Simulation summary

| Formula | Method | Remark | Phonon entropy Sph (T = 300 K) [k_B per atom] | Zero-point energy (ZPE) [meV/atom] |
|---|---|---|---|---|
| amorphous Si0.87Mg0.13OxNy (N/(N+O) = 0.58) | r2SCAN+rVV10 | a learned potential made the glass | 1.42 | 106 |
| amorphous La0.44Hf0.28Sr0.28O1.5 | r2SCAN+rVV10 | a learned potential made the glass | 3.07 | 52.7 |